First-principles data

- ZrAg5 (space group P4/mmm, No. 123): r2SCAN meta-GGA volume of the conventional unit cell 108.4 Å³, number of atoms in the cell 6, volume per atom 18.07 Å³
- LiAu2I3 (space group C2221): r2SCAN+rVV10 volume of the conventional unit cell 772.6 Å³, number of formula units Z 4
- Ti3VRu8Ge4 (space group Pm-3m, No. 221): r2SCAN meta-GGA volume of the conventional unit cell 218.7 Å³, number of formula units Z 1, volume per atom 13.67 Å³
- antimony tritelluride (Sb2Te3) (space group C2/c, No. 15): GGA-PBEsol volume of the conventional unit cell 621.0 Å³, number of atoms in the cell 20, volume per atom 31.05 Å³
- Ag3LaGa2O6 (space group C2/m, No. 12): r2SCAN meta-GGA volume of the conventional unit cell (Z = 2) 335.0 Å³, volume per atom 13.96 Å³
- Ge2TeSe (space group Cm, No. 8): rev-vdW-DF2 volume of the conventional unit cell 202.7 Å³, number of formula units Z 2
- Ni3CdO7 (space group R-3, No. 148): PET-OMAD-S (machine-learned potential) volume of the conventional unit cell (hexagonal axes, Z = 6) 736.9 Å³
- germanium(IV) selenide (GeSe2) (space group I-42d, No. 122): HSE06 hybrid DFT volume of the conventional unit cell (Z = 4) 344.2 Å³, volume per atom 28.68 Å³
- InAlSe2 (space group R3m): DFT-LDA volume of the conventional unit cell (hexagonal axes, 12 atoms) 261.7 Å³
- zircon-type holmium orthophosphate: DFT-LDA volume of the conventional unit cell 272.4 Å³, number of formula units Z 4, volume per atom 11.35 Å³
- K3LiPb2O6 (space group C2/m, No. 12): r2SCAN meta-GGA volume of the conventional unit cell 354.5 Å³, number of formula units Z 2
- HfV3O8 (space group Pmmm): SevenNet-l3i5 (machine-learned potential) volume of the conventional unit cell (Z = 1) 131.0 Å³, volume per atom 10.92 Å³